Simulation summary

GGA-PBEsol predicts that Sc3MgO [Pm-3m] has a ratio of the highest to the lowest resistivity by direction of 1.00, a phonon-limited resistivity at 300 K along the best direction of 24.36 μΩ cm and a resistivity at 300 K of a square wire 8 nm wide of 49.7 μΩ cm.
GGA-PBEsol gives CeB2 [P6/mmm] a ratio of the highest to the lowest resistivity by direction of 1.31, a phonon-limited resistivity at 300 K along the best direction of 25.41 μΩ cm, a resistivity at 300 K of a square wire 8 nm wide of 36.4 μΩ cm, a Drude lifetime of the electrons at 300 K of 11.0 fs, a plasma energy in PBEsol of 3.84 eV and a phonon-limited resistivity at 77 K by Ziman's formula of 4.90 μΩ cm.
GGA-PBEsol predicts that LaZn5 [P6/mmm] has a ratio of the highest to the lowest resistivity by direction of 1.66, a phonon-limited resistivity at 300 K along the best direction of 22.22 μΩ cm and a resistivity at 300 K of a square wire 8 nm wide of 33.0 μΩ cm.